DFT results

When Ca₂V₃O₈ (C2/m, monoclinic) is calculated with DFT-r2SCAN, the unit cell volume (26 atoms) is 311.7 Å³.